DFT results

Task: estimate the PBE result for HfZrCrN3 (P3m1) (remark: another spin order may be lower).
Answer: total magnetic moment 2.06 μB/formula unit

Q: What does r2SCAN+rVV10 give for rhombohedral MgCdHf$_2$N$_4$ (R3m)?
A: The net moment m per formula unit is 0.00 Bohr magnetons.

Task: estimate the PBE result for hexagonal BaPtSi (P$\bar{6}$m2).
Answer: total spin moment 0.00 μB per formula unit

Task: estimate the r2SCAN result for rhombohedral RbNa$_3$Ag$_8$ (R3m).
Answer: magnetic moment 0.00 μB per formula unit

Q: What does r2SCAN give for orthorhombic Ca$_2$(SO$_4$)S (Pbcm)?
A: The magnetic moment is 0.00 μB/formula unit.

Task: estimate the PBEsol+SOC result for tetragonal UCoSb$_2$ (P4/nmm) (remark: not the ground state).
Answer: total magnetic moment 1.66 μB per formula unit

Q: What does r2SCAN give for Ti8C2N (C2/m)?
A: The net moment is 0.00 μB/formula unit.

Task: estimate the r2SCAN result for tetragonal MnCu$_4$ZnGa$_2$ (P4/mmm) (remark: another spin order may be lower).
Answer: magnetic moment per formula unit 3.68 μB

Q: What does r2SCAN+rVV10 give for monoclinic C$_{12}$H$_8$Ag$_2$FeN$_8$ (C2/c)?
A: The total moment μ$_{tot}$ is 0.00 μB per formula unit.

Q: What does r2SCAN give for orthorhombic Y$_2$GaAs (Cmcm)?
A: The net magnetic moment is 0.00 μB per formula unit.

Task: estimate the PBE result for orthorhombic KTiOTe (Pmm2) (remark: another spin order may be lower).
Answer: total magnetic moment 1.08 μB per formula unit

Task: estimate the r2SCAN result for Ca6AgIn2 (P42/mnm).
Answer: net moment m per formula unit 0.00 Bohr magnetons

Q: What does PBEsol give for monoclinic FeSb$_4$ (C2/m)?
A: The net moment m per formula unit is 0.00 Bohr magnetons.

Q: What does r2SCAN give for trigonal Ba$_3$LaAgMn$_2$O$_9$ (P321)?
A: The net moment is 0.00 μB/formula unit.

Task: estimate the r2SCAN result for L11 NiCu (R$\bar{3}$m) (remark: the magnetic order is undecided).
Answer: net magnetic moment 0.00 μB per formula unit

Task: estimate the r2SCAN result for tetragonal Li$_2$Ti$_3$Ag$_5$ (P4/nmm).
Answer: net magnetic moment 0.00 μB per formula unit

Task: estimate the r2SCAN+rVV10 result for triclinic ScNbOSe$_3$ (P$\bar{1}$) (remark: the magnetic order is undecided).
Answer: magnetic moment per formula unit 0.60 μB

Task: estimate the r2SCAN result for tetragonal V$_2$Pd$_9$Bi (P4/mmm).
Answer: magnetic moment 0.00 μB/formula unit

Task: estimate the r2SCAN+rVV10 result for cubic SrCa$_7$O$_8$ (Fm$\bar{3}$m).
Answer: net moment 0.00 μB/formula unit

Q: What does r2SCAN give for monoclinic Rb$_3$MnGe$_2$O$_7$ (C2/c) (remark: another spin order may be lower)?
A: The magnetic moment per formula unit is 4.00 μB.

Task: estimate the r2SCAN+rVV10 result for trigonal Ir$_2$AlGe$_2$ (P3m1).
Answer: net moment m per formula unit 0.00 Bohr magnetons

Task: estimate the r2SCAN result for hexagonal NaSrSb (P6$_3$/mmc).
Answer: total moment μ$_{tot}$ 0.00 μB per formula unit

Task: estimate the vdW-DF-cx result for rhombohedral ZnNiC$_2$O$_6$ (R$\bar{3}$) (remark: another spin order may be lower).
Answer: net magnetic moment 2.0 μB per formula unit

Q: What does r2SCAN give for monoclinic La$_4$InSi (P2$_1$/m)?
A: The magnetic moment is 0.43 μB/formula unit.

Q: What does r2SCAN give for tetragonal barium tritelluride (P$\bar{4}$2$_1$m)?
A: The total spin moment is 0.00 μB per formula unit.

Q: What does r2SCAN+rVV10 give for monoclinic Cd$_2$CSe$_2$Br$_4$ (P2/m)?
A: The net moment m per formula unit is 0.00 Bohr magnetons.

Task: estimate the r2SCAN+rVV10 result for tetragonal Cd$_9$Te$_7$Se$_2$ (P$\bar{4}$m2).
Answer: net magnetic moment 0.00 μB per formula unit

Task: estimate the HSE06 result for tetragonal EuCo$_2$Si$_2$ (I4/mmm).
Answer: net moment 7.09 μB/formula unit

Task: estimate the r2SCAN+rVV10 result for LaYNi2Te5 (Cmcm).
Answer: magnetic moment 0.00 μB per formula unit

Q: What does r2SCAN give for GdInO3 (Ibca)?
A: The magnetic moment per formula unit is 0.00 μB.

Task: estimate the PBE result for tetragonal Mg$_5$Au$_2$P$_4$ (P$\bar{4}$2m).
Answer: total magnetic moment per formula unit 0.00 μB

Q: What does r2SCAN+rVV10 give for rhombohedral Cd$_4$ZnS$_5$ (R3m)?
A: The net magnetic moment is 0.00 μB/formula unit.